BaCu2SnSe4 (copper barium tin selenide) (#40); r2SCAN, quasi-harmonic to first order, at constant pressure, with the electrons' part, if any; r2SCAN-calculated heat capacity Cp at 300 K: 196.0 J/(mol K)
YWB4 (Pbam); r2SCAN, quasi-harmonic to first order, at constant pressure, with the electrons' part, if any; r2SCAN-calculated heat capacity Cp at 300 K: 99.0 J/(mol K)
ScVCoB6 (#51); r2SCAN, quasi-harmonic to first order, at constant pressure, with the electrons' part, if any; r2SCAN-calculated heat capacity Cp at 300 K: 143.1 J/(mol K)
Y2ZrN3 (#164); r2SCAN, quasi-harmonic to first order, at constant pressure, with the electrons' part, if any; r2SCAN-calculated heat capacity Cp at 300 K: 124.2 J/(mol K)
Sr4Re6O19 (#164); r2SCAN, quasi-harmonic to first order, at constant pressure, with the electrons' part, if any; r2SCAN-calculated heat capacity Cp at 300 K: 577 J/(mol K)
Ca2Nb2O7 (P21); r2SCAN, quasi-harmonic to first order, at constant pressure, with the electrons' part, if any; r2SCAN-calculated heat capacity Cp at 300 K: 217 J/(mol K) [measured: Ca2Nb2O7 (phase not stated): heat capacity 218.1 J/(mol K) (298.15 K)]
γ-MoC (P-6m2); r2SCAN, quasi-harmonic to first order, at constant pressure, with the electrons' part, if any; r2SCAN-calculated heat capacity Cp at 300 K: 35.4 J/(mol K) [measured: MoC (phase not stated): heat capacity 8.99 cal/(mol K) (298 K)]
Sc6Al2O (#225); r2SCAN, quasi-harmonic to first order, at constant pressure, with the electrons' part, if any; r2SCAN-calculated heat capacity Cp at 300 K: 213.3 J/(mol K)
C40 TiSi2 (P6222); r2SCAN, quasi-harmonic to first order, at constant pressure, with the electrons' part, if any; r2SCAN-calculated heat capacity Cp at 300 K: 66.3 J/(mol K) [measured: TiSi2 (Fddd): heat capacity 65.5 J/(mol K) (298.15 K)]
La3In5O12 (#230); r2SCAN, quasi-harmonic to first order, at constant pressure, with the electrons' part, if any; r2SCAN-calculated heat capacity Cp at 300 K: 414 J/(mol K)
CdMn4S5 (#87); r2SCAN, quasi-harmonic to first order, at constant pressure, with the electrons' part, if any; r2SCAN-calculated heat capacity Cp at 300 K: 242 J/(mol K)
ZrGeO4 (I41/a); r2SCAN, quasi-harmonic to first order, at constant pressure, with the electrons' part, if any; r2SCAN-calculated heat capacity Cp at 300 K: 108.0 J/(mol K)
Rh4SbTe3 (P63/mmc); r2SCAN, quasi-harmonic to first order, at constant pressure, with the electrons' part, if any; r2SCAN-calculated heat capacity Cp at 300 K: 202.4 J/(mol K)
Ti2VC3 (#164); r2SCAN, quasi-harmonic to first order, at constant pressure, with the electrons' part, if any; r2SCAN-calculated heat capacity Cp at 300 K: 105.6 J/(mol K)
Ti2PtN (#63); r2SCAN, quasi-harmonic to first order, at constant pressure, with the electrons' part, if any; r2SCAN-calculated heat capacity Cp at 300 K: 84.4 J/(mol K)
B20 ruthenium monosilicide (RuSi); r2SCAN, quasi-harmonic to first order, at constant pressure, with the electrons' part, if any; r2SCAN-calculated heat capacity Cp at 300 K: 43.2 J/(mol K)